First-principles data

We ran r²SCAN+rVV10 on PdPS (Pbcn) and found that its average on-site force constant of Pd is 207 N/m, its average on-site force constant of P is 265 N/m and its average on-site force constant of S is 181 N/m.
We ran r²SCAN+rVV10 on ZnGa<sub>2</sub>Te<sub>3</sub>S (P1, #1) and found that its average on-site force constant of Zn is 87 N/m, its average on-site force constant of Ga is 139 N/m, its average on-site force constant of Te is 119 N/m and its average on-site force constant of S is 129 N/m.
We ran r2SCAN meta-GGA on CaSnWO<sub>6</sub> (calcium tin tungsten oxide) (P-31c, #163) and found that its average on-site force constant of Ca is 96 N/m, its average on-site force constant of Sn is 436 N/m, its average on-site force constant of W is 583 N/m and its average on-site force constant of O is 226 N/m.
When Sr3Al2Si2 (Immm) is calculated with r2SCAN meta-GGA, the average on-site force constant of Sr is 60 N/m, the average on-site force constant of Al is 111 N/m and the average on-site force constant of Si is 90 N/m.
When Sr<sub>2</sub>Ir(OH)<sub>8</sub> (P2<sub>1</sub>/c, #14) is calculated with r2SCAN meta-GGA, the average on-site force constant of Sr is 114 N/m, the average on-site force constant of Ir is 702 N/m, the average on-site force constant of O is 366 N/m and the average on-site force constant of H is 259 N/m.
When VW3Se8 (P-6m2) is calculated with r²SCAN+rVV10, the average on-site force constant of V is 221 N/m, the average on-site force constant of W is 366 N/m and the average on-site force constant of Se is 189 N/m.
When spinel disodium tungstate is calculated with r2SCAN meta-GGA, the average on-site force constant of Na is 58 N/m, the average on-site force constant of W is 1056 N/m and the average on-site force constant of O is 272 N/m.
When intermetallic NaBaBi (P-62m, #189) is calculated with r²SCAN+rVV10, the average on-site force constant of Na is 28 N/m, the average on-site force constant of Ba is 49 N/m and the average on-site force constant of Bi is 54 N/m.
When intermetallic PrMgPt (P-62m, #189) is calculated with r2SCAN meta-GGA, the average on-site force constant of Pr is 84 N/m, the average on-site force constant of Mg is 72 N/m and the average on-site force constant of Pt is 68 N/m.
When GaRhSe<sub>3</sub> (gallium rhodium selenide) (Pnma, #62) is calculated with r²SCAN+rVV10, the average on-site force constant of Ga is 163 N/m, the average on-site force constant of Rh is 251 N/m and the average on-site force constant of Se is 155 N/m.
When defect chalcopyrite HgAl<sub>2</sub>S<sub>4</sub> is calculated with r2SCAN meta-GGA, the average on-site force constant of Hg is 72 N/m, the average on-site force constant of Al is 206 N/m and the average on-site force constant of S is 151 N/m.
When AlAsO4 (P3121) is calculated with r2SCAN meta-GGA, the average on-site force constant of Al is 446 N/m, the average on-site force constant of As is 863 N/m and the average on-site force constant of O is 333 N/m.
We ran r2SCAN meta-GGA on triclinic Mn<sub>4</sub>Al<sub>11</sub> and found that its average on-site force constant of Mn is 179 N/m and its average on-site force constant of Al is 132 N/m.
When NiCoRhO<sub>4</sub> (nickel cobalt rhodium oxide) (P4<sub>1</sub>22, #91) is calculated with r²SCAN+U, the average on-site force constant of Ni is 226 N/m, the average on-site force constant of Co is 187 N/m, the average on-site force constant of Rh is 520 N/m and the average on-site force constant of O is 198 N/m.
When RbHoO<sub>2</sub> (rubidium holmium oxide) (R-3m, #166) is calculated with r2SCAN meta-GGA, the average on-site force constant of Rb is 55 N/m, the average on-site force constant of Ho is 231 N/m and the average on-site force constant of O is 130 N/m.
We ran r²SCAN+rVV10 on CdAs2 (I4122) and found that its average on-site force constant of Cd is 73 N/m and its average on-site force constant of As is 149 N/m.
We ran r2SCAN meta-GGA on TiRh3 (Pm-3m) and found that its average on-site force constant of Ti is 108 N/m and its average on-site force constant of Rh is 183 N/m.
We ran r2SCAN meta-GGA on Ca<sub>2</sub>BN<sub>2</sub>H (Pnma, #62) and found that its average on-site force constant of Ca is 116 N/m, its average on-site force constant of B is 595 N/m, its average on-site force constant of N is 359 N/m and its average on-site force constant of H is 44 N/m.
When half-Heusler MgAuSn is calculated with r2SCAN meta-GGA, the average on-site force constant of Mg is 62 N/m, the average on-site force constant of Au is 103 N/m and the average on-site force constant of Sn is 106 N/m.